First-principles data

formula  space group  case  theory  remark  result
delafossite copper(I) aluminate  R-3m  holes in the valence band  r2SCAN+SOC  -  highest power factor over relaxation time (300 K) 67 ×10¹⁰ W/(m K² s); highest power factor over relaxation time (600 K) 95 ×10¹⁰ W/(m K² s); highest power factor over relaxation time (900 K) 110 ×10¹⁰ W/(m K² s)
FeAs4  C2/m  electrons  r2SCAN+SOC  The undoped crystal's own electrons and holes change the coefficient by 10 μV/K or more up to 10¹⁸ per cm³ at 300 K, up to 10¹⁹ at 600 K and up to 10²⁰ at 900 K, and the second set's often at heavier doping and lower temperature too. Those values, of which some even have their sign reversed, hang on the gap, and on giving electrons and holes the same relaxation time. r2SCAN usually makes a gap too narrow. HSE06 gives these bands a gap of 0.66 eV  highest power factor over relaxation time (with a coefficient of at least 100 microvolt per K, 300 K) 22 ×10¹⁰ W/(m K² s)
BiLa3O7  Cmcm  electron transport  r2SCAN+SOC  -  highest power factor over relaxation time (300 K) 3.6 ×10¹⁰ W/(m K² s); highest power factor over relaxation time (600 K) 9.4 ×10¹⁰ W/(m K² s); highest power factor over relaxation time (900 K) 16 ×10¹⁰ W/(m K² s)
Ag2HgSSnTe3  Cm  electron transport  r2SCAN+SOC  The undoped crystal's own electrons and holes change the coefficient by 10 μV/K or more up to 10¹⁸ per cm³ at 300 K, up to 10¹⁹ at 600 K and up to 10¹⁹ at 900 K, and the second set's often at heavier doping and lower temperature too. Those values hang on the gap, and on giving electrons and holes the same relaxation time. r2SCAN usually makes a gap too narrow. HSE06 gives these bands a gap of 0.43 eV  highest power factor over relaxation time (300 K) 3.8 ×10¹⁰ W/(m K² s); highest power factor over relaxation time (600 K) 13 ×10¹⁰ W/(m K² s); highest power factor over relaxation time (900 K) 26 ×10¹⁰ W/(m K² s)
ordered ZnSn0.5Si0.5P2  I-4  holes in the valence band  r2SCAN+SOC  -  highest power factor over relaxation time (300 K) 19 ×10¹⁰ W/(m K² s); highest power factor over relaxation time (600 K) 51 ×10¹⁰ W/(m K² s); highest power factor over relaxation time (900 K) 86 ×10¹⁰ W/(m K² s)
BaMgO2  P3121  electron transport  r2SCAN+SOC  -  highest power factor over relaxation time (300 K) 2.8 ×10¹⁰ W/(m K² s); highest power factor over relaxation time (600 K) 7.5 ×10¹⁰ W/(m K² s); highest power factor over relaxation time (900 K) 13 ×10¹⁰ W/(m K² s)
Hf2Mg3N6Zr  C2/m  electron transport  r2SCAN+SOC  -  highest power factor over relaxation time (300 K) 11 ×10¹⁰ W/(m K² s); highest power factor over relaxation time (600 K) 30 ×10¹⁰ W/(m K² s); highest power factor over relaxation time (900 K) 54 ×10¹⁰ W/(m K² s)
ordered In0.125Ga0.875Sb  F-43m  holes in the valence band  r2SCAN+SOC  The undoped crystal's own electrons and holes change the coefficient by 10 μV/K or more up to 10¹⁸ per cm³ at 300 K, up to 10¹⁹ at 600 K and up to 10¹⁹ at 900 K, and the second set's often at heavier doping and lower temperature too. Those values, of which some even have their sign reversed, hang on the gap, and on giving electrons and holes the same relaxation time. r2SCAN usually makes a gap too narrow. HSE06 gives these bands a gap of 0.42 eV  highest power factor over relaxation time (300 K) 4.4 ×10¹⁰ W/(m K² s); highest power factor over relaxation time (600 K) 16 ×10¹⁰ W/(m K² s); highest power factor over relaxation time (900 K) 31 ×10¹⁰ W/(m K² s)